Computed values

According to r²SCAN, Pd4AuIn in P-1 has a unit cell volume (6 atoms) of 96.21 Å³.

According to r²SCAN+rVV10, In$_{2}$ThSe$_{3}$ in #11 has a unit cell volume of 381.2 Å³ and a number of formula units Z of 2.

At the r²SCAN level, cubic ReO$_{3}$ shows a unit cell volume (Z = 1) of 52.56 Å³.

At the r²SCAN level, HfIrSn in #189 shows a unit cell volume of 170.7 Å³, a number of formula units Z of 3 and a volume per atom of 18.97 Å³.

At the r²SCAN+rVV10 level, SrPbO$_{2}$ in #11 shows a unit cell volume of 153.8 Å³ and a number of atoms in the cell of 8.

At the r²SCAN+U level, Y$_{2}$FeRuO$_{7}$ in #74 shows a unit cell volume (44 atoms) of 520.5 Å³ and a volume per atom of 11.83 Å³.

At the r²SCAN level, YSc2Cu in Pnma shows a unit cell volume of 373.3 Å³, a number of atoms in the cell of 16 and a volume per atom of 23.33 Å³.

According to PET-MAD-S 1.6 (machine-learned potential), galena (PbS) in #225 has a unit cell volume of 214.1 Å³ and a number of atoms in the cell of 8.

At the GGA-PBEsol level, beta-SiC shows a unit cell volume of 83.28 Å³, a number of atoms in the cell of 8 and a volume per atom of 10.41 Å³.

At the r²SCAN level, V3W3N4 in P4mm shows a unit cell volume (Z = 1) of 103.9 Å³.

At the OFR2 level, Y$_{2}$Cu$_{2}$Te in #187 shows a unit cell volume of 112.8 Å³ and a number of formula units Z of 1.

At the r²SCAN level, TiWO$_{5}$ in #31 shows a unit cell volume of 184.7 Å³ and a number of formula units Z of 2.

According to GGA-PBEsol, Sr$_{3}$Ca$_{4}$ in #139 has a unit cell volume (Z = 2) of 630.1 Å³.

According to r²SCAN, RaIF in P4/nmm has a unit cell volume of 188.5 Å³ and a number of formula units Z of 2.

According to SevenNet-0 (machine-learned potential), Ba$_{2}$AgCuO$_{4}$ in #123 has a unit cell volume (Z = 1) of 133.5 Å³ and a volume per atom of 16.69 Å³.

According to r²SCAN, Ba$_{2}$SrB$_{2}$O$_{6}$ in #12 has a unit cell volume of 323.6 Å³ and a number of formula units Z of 2.